| crystal | symmetry | system | theory | remark | result |
|---|---|---|---|---|---|
| cubic Zr-Ga-Sn compound Zr6GaSn | Pm-3, cubic | - | r2SCAN | - | permittivity at 633 nm (ε1) -5.6; permittivity at 633 nm (ε2) 21 |
| monoclinic CaHgSiO4·H2O | Cc, monoclinic | - | r2SCAN | - | electron mass (at 18° from a) 0.73 m_e; electron mass (along b) 0.79 m_e; electron mass (at 18° from the normal to the ab plane) 0.85 m_e |
| tetragonal Ca-Y-In compound CaYIn2 | P4/mmm, tetragonal | - | r2SCAN | - | states at the Fermi level per eV per atom of its element (Ca 3d) 0.31; states at the Fermi level per eV per atom of its element (Y 4d) 0.76; states at the Fermi level per eV per atom of its element (In 5s) 0.058; states at the Fermi level per eV per atom of its element (In 5p) 0.35 |
| tetragonal Sr4OF6 | P4_2/nmc, tetragonal | - | r2SCAN | - | energy above hull 36 meV/atom; cohesive energy 5.37 eV/atom; density 4.13 g/cm³ |
| orthorhombic CsBa2SnS4 (cesium barium tin sulfide) | Cmcm, orthorhombic | - | r2SCAN+rVV10 | - | electrons per atom (filled shells, Sn 5p) 2.1; electrons per atom (filled shells, S 3p) 5.1; band centre from the Fermi level (filled shells, S 3p) -2.77 eV |
| RaB2C2 | I4/mcm | - | r2SCAN | - | electron density of states mass 0.98 m_e; effective density of conduction states at 300 K 2.4e+19 per cm³; distance to the next conduction band 1.01 eV; hole mass 0.45 m_e; hole density of states mass 1.6 m_e; effective density of valence states at 300 K 4.9e+19 per cm³ |
| orthorhombic Ba-Ag-In compound Ba8Ag2In3 | Cmmm, orthorhombic | - | r2SCAN | - | resistivity times mean free path along worst axis 52.8 ×10⁻¹⁶ Ω m²; spin polarisation of current 13 % |
| monoclinic C12H16S2 | Pc, monoclinic | - | r2SCAN+rVV10 | - | electron mass (at 21° from [101]) 1.7 m_e; electron mass (along b) 6.8 m_e; electron mass (at 20° from [10−1]) 12 m_e |
| monoclinic ScSeO4 | Pc, monoclinic | - | r2SCAN | - | mean Bader charge (Sc) 2.13 e; mean Bader charge (Se) 2.58 e; mean Bader charge (O) -1.18 e |
| monoclinic C12H10MgO5S | C2/c, monoclinic | - | r2SCAN+rVV10 shifted to the HSE06 gap | - | refractive index at long wavelengths 1.74; electronic permittivity 3.02; refractive index at 589 nm 1.79; birefringence at long wavelengths 0.157; birefringence at 589 nm 0.188; Abbe number 18 |
| rhombohedral Rh4GaSi3 (rhodium gallium silicide) | R3, rhombohedral | - | r2SCAN | - | mean Bader charge (Rh) -0.73 e; mean Bader charge (Ga) 0.67 e; mean Bader charge (Si) 0.75 e |
| rhombohedral As2S2Se | R-3m, rhombohedral | keeping the Sb2S2Se lattice | rVV10 | - | lowest optical phonon at the zone centre (negative if imaginary) -139.4 cm⁻¹ |
| KCdAs | P4/nmm | at 300 K | r2SCAN+rVV10 | - | frequency below which heat is carried (50%) 37 cm-1; frequency below which heat is carried (90%) 112 cm-1 |
| Ti15MnC15H | R-3m | - | r2SCAN | - | energy of formation -0.9 eV/atom |
| Sr3Mg4Ag4 | Immm | - | r2SCAN | - | unscreened plasma energy of free electrons 4.05 eV; least unscreened plasma energy over polarisations 3.67 eV; lowest plasmon 4.89 eV; width of clear window above plasmon 0.00 eV; plasmonic quality −ε1/ε2 at 633 nm 1.5; sunlight absorbed by an opaque piece 24 % |
| triclinic SnZnCu2SeS3 | P1, triclinic | - | r2SCAN | - | density 4.90 g/cm³; energy above competing phases 13 meV/atom; cohesive energy 3.53 eV/atom |
| orthorhombic K2NiAs2 (potassium nickel arsenide) | Cmcm, orthorhombic | - | HSE06 | - | electronic permittivity 6.64; refractive index 2.58; birefringence 0.447; reflectance below the gap 0.194; electronic polarisability 20.0 Å³ per formula unit |
| trigonal KBiMgI6 (potassium bismuth magnesium iodide) | P312, trigonal | - | r2SCAN+rVV10 | - | electron density of states mass 1.8 m_e; effective density of conduction states at 300 K 6.2e+19 per cm³; distance to the next conduction band 0.20 eV; hole mass 4.1 m_e; hole density of states mass 8.9 m_e; effective density of valence states at 300 K 6.6e+20 per cm³ |
| trigonal Ba3Pt2Zn2As4 (barium platinum zinc arsenide) | P-3m1, trigonal | - | r2SCAN+rVV10 | - | energy of formation -1.0 eV/atom |
| monoclinic BiInTe3 (bismuth indium telluride) | P2_1/m, monoclinic | silicon at the bismuth position | a hydrogen-like model (on r2SCAN+rVV10's band mass) | a hydrogen-like estimate | defect's donor level by HSE06, below the conduction-band bottom 0.01 eV; defect's deepest level by HSE06, from the nearer band edge 0.01 eV |
| tetragonal Y-Sc-Ru compound YSc2Ru | P4/mmm, tetragonal | - | r2SCAN | - | unscreened plasma energy of free electrons 3.29 eV; least unscreened plasma energy over polarisations 3.00 eV; lowest plasmon 13.11 eV; sunlight absorbed by an opaque piece 45 %; daylight through a 10 nm film 30 %; width of hyperbolic range 0.00 eV |
| BaAlGeF | P4/nmm | - | r2SCAN | - | electrons per atom (filled shells, Ge 4p) 3.4; band centre from the Fermi level (filled shells, Ge 4p) -2.27 eV; electrons per atom (filled shells, F 2p) 5.7; band centre from the Fermi level (filled shells, F 2p) -6.05 eV |
| Zr4PdSi | P4/mcc | - | r2SCAN | - | log moment slope with log volume 2.24; hydrostatic bulk modulus 129 GPa |
| triclinic Ga2MgTe2Se2 | P1, triclinic | - | r2SCAN+rVV10 | - | gap slope with pressure 80.6 meV/GPa; theoretical gap slope with log volume -2.79 eV; theoretical least direct gap slope with log volume -2.87 eV; hydrostatic bulk modulus 34.6 GPa |
| trigonal MnScIrO6 (manganese scandium iridium oxide) | P-31c, trigonal | T = 300 K | r2SCAN+U | - | median free path (heat carriers) 29 nm; median speed (heat carriers) 3.4 km/s; median lifetime (heat carriers) 8.3 ps |
| rhombohedral Li2TaBiO6 (lithium tantalum bismuth oxide) | R3, rhombohedral | (0001)-plane biaxial strain: +1.5%, cell clamped out of plane | r2SCAN | - | mean distance to the nearest neighbour 1.996 Å; shortest distance from Ta to its first shell of neighbours 1.947 Å; longest distance from Ta to its first shell of neighbours 2.043 Å |
| monoclinic Ca-Pd-Bi compound Ca2Pd3Bi2 | C2/m, monoclinic | - | r2SCAN | - | plasma frequency 3.75 eV; rms Fermi velocity 5.33 ×10⁵ m/s; resistivity times mean free path 19.9 ×10⁻¹⁶ Ω m²; lowest plasma frequency 2.58 eV; highest plasma frequency 4.69 eV; resistivity times mean free path along best axis 13.7 ×10⁻¹⁶ Ω m² |
| trigonal BiScRuO6 (bismuth scandium ruthenium oxide) | P-31c, trigonal | - | r2SCAN | - | mean Bader basin volume (Bi) 15.9 Å³; mean Bader basin volume (Sc) 8.2 Å³; mean Bader basin volume (Ru) 9.7 Å³; mean Bader basin volume (O) 13.2 Å³ |
| orthorhombic V-Ni-Pt compound V3NiPt | Cmcm, orthorhombic | - | PET-OMat-S (machine-learned potential) | - | elastic Debye temperature 310.0 K |
| Sm3GaC | Pm-3m | - | r2SCAN | - | bulk modulus 74 GPa |
| SrLa3Ru | Cmmm | - | r2SCAN | - | reflectance (450 nm) 50 %; reflectance (550 nm) 53 %; reflectance (633 nm) 52 %; reflectance (650 nm) 52 % |
| monoclinic TiHf3S2Se6 | C2/m, monoclinic | - | HSE06+D3 | - | mean spacing of the layers 6.249 Å |